compound  symmetry  method  mean Bader charge (Na) [e]  mean Bader charge (Ca) [e]  mean Bader charge (U) [e]  mean Bader charge (O) [e]
monoclinic Na₆Ca₃U₂O₁₂  C2  r2SCAN  0.87  1.55  2.89  -1.30